We ran DFT-PBEsol on tetragonal Sn3PdSr (space group I4mm) and found that its unit-cell volume (Z = 2) is 257.0 Å³.
We ran MACE-MPA-0 (machine-learned potential) on InAl2As3 (space group P3m1) and found that its unit-cell volume is 151.2 Å³, its number of formula units Z is 1 and its volume per atom is 25.20 Å³.
When tetragonal In5ScN6 (space group P-4m2) is calculated with PET-OMat-S (machine-learned potential), the unit-cell volume is 190.3 Å³ and the number of formula units Z is 1.
We ran DFT-PBE on Ta3B7 (space group P6/m) and found that its unit-cell volume is 189.4 Å³, its number of atoms in the cell is 20 and its volume per atom is 9.470 Å³.
When orthorhombic MoScO4 (space group Pbcn) is calculated with DFT (r2SCAN), the unit-cell volume (Z = 4) is 275.8 Å³.
We ran MACE-MPA-0 (machine-learned potential) on tetragonal Au3Pt3Mo2 (space group P4mm) and found that its unit-cell volume is 133.6 Å³ and its number of formula units Z is 1.
When cubic Bi7Sr (space group Pm-3m) is calculated with DFT (r2SCAN), the unit-cell volume (8 atoms) is 286.0 Å³.
We ran DFT (LDA) on tetragonal GaYN2 (space group P-4m2) and found that its unit-cell volume (Z = 1) is 56.62 Å³.
We ran DFT-PBEsol on triclinic Sn2GaInSrBa2 (space group P1) and found that its unit-cell volume (Z = 2) is 476.7 Å³.
We ran DFT (r2SCAN) on Hf3ZrO8 (space group Pm-3m) and found that its unit-cell volume is 128.6 Å³, its number of formula units Z is 1 and its volume per atom is 10.72 Å³.
When rhombohedral Au4La3 (space group R-3) is calculated with DFT (r2SCAN), the unit-cell volume (hexagonal axes) is 1081 Å³, the number of formula units Z is 6 and the volume per atom is 25.73 Å³.
When orthorhombic CuCo4Nb3Ti2Ge5 (space group Pnma) is calculated with DFT (r2SCAN), the unit-cell volume (60 atoms) is 840.0 Å³.
We ran BEEF-vdW on monoclinic cesium hydrogen sulfide (space group P21/m) and found that its unit-cell volume (Z = 2) is 200.2 Å³.
We ran DFT-PBEsol on tetragonal Hf3Sr2BaO9 (space group P4/mmm) and found that its unit-cell volume is 209.1 Å³ and its number of atoms in the cell is 15.
When orthorhombic silicon(IV) sulfide (space group Fdd2) is calculated with DFT-PBE, the unit-cell volume (Z = 24) is 1928 Å³ and the volume per atom is 26.78 Å³.
We ran MACE-MPA-0 (machine-learned potential) on Cr7Pt (space group I4/mmm) and found that its unit-cell volume is 200.5 Å³, its number of formula units Z is 2 and its volume per atom is 12.53 Å³.
We ran MACE-MPA-0 (machine-learned potential) on half-Heusler NiErSb and found that its unit-cell volume (Z = 4) is 253.4 Å³ and its volume per atom is 21.12 Å³.
We ran PET-OMAD-S (machine-learned potential) on orthorhombic Ga5P4As (space group Imm2) and found that its unit-cell volume is 411.7 Å³, its number of formula units Z is 2 and its volume per atom is 20.59 Å³.
We ran hybrid DFT (HSE06) on monoclinic CuAgO3 (space group Cc) and found that its unit-cell volume (20 atoms) is 227.6 Å³.
We ran r2SCAN-L on cubic PtV7 (space group Im-3m) and found that its unit-cell volume is 215.8 Å³ and its number of formula units Z is 2.
When MgRu2O6 (space group Pbcn) is calculated with r2SCAN+rVV10, the unit-cell volume is 380.2 Å³ and the number of formula units Z is 4.
We ran PET-MAD-S 1.6 (machine-learned potential) on orthorhombic GaAl4NP4 (space group Imm2) and found that its unit-cell volume is 364.9 Å³, its number of formula units Z is 2 and its volume per atom is 18.24 Å³.
When orthorhombic silver aluminium telluride (space group Ibam) is calculated with r2SCAN+rVV10, the unit-cell volume (16 atoms) is 463.7 Å³.
We ran r2SCAN+rVV10 on SbSiTe4 (space group C2/m) and found that its unit-cell volume is 793.7 Å³ and its number of formula units Z is 4.
When γ-germanium monotelluride is calculated with r2SCAN+rVV10, the unit-cell volume (8 atoms) is 213.7 Å³.
We ran hybrid DFT (HSE06) on monoclinic Zn4CuPd (space group C2/m) and found that its unit-cell volume is 168.1 Å³, its number of formula units Z is 2 and its volume per atom is 14.01 Å³.
When hexagonal Al3SiS6 (space group P-6) is calculated with DFT (r2SCAN), the unit-cell volume is 486.8 Å³, the number of atoms in the cell is 20 and the volume per atom is 24.34 Å³.
When tetragonal AuRb2K3O2Te (space group P-4m2) is calculated with hybrid DFT (HSE06), the unit-cell volume is 286.9 Å³, the number of formula units Z is 1 and the volume per atom is 31.87 Å³.
When orthorhombic VGaSe4 (space group Pnc2) is calculated with PET-OMat-S (machine-learned potential), the unit-cell volume is 256.7 Å³, the number of atoms in the cell is 12 and the volume per atom is 21.39 Å³.
When MgCu3Zn2 (space group P63/mmc) is calculated with DFT-PBEsol, the unit-cell volume is 161.3 Å³, the number of formula units Z is 2 and the volume per atom is 13.44 Å³.
We ran DFT-PBE on hcp tantalum metal (space group P63/mmc) and found that its unit-cell volume (2 atoms) is 37.46 Å³ and its volume per atom is 18.73 Å³.
When orthorhombic In3As2Sb (space group Cmc21) is calculated with DFT-PBEsol, the unit-cell volume (Z = 4) is 725.1 Å³.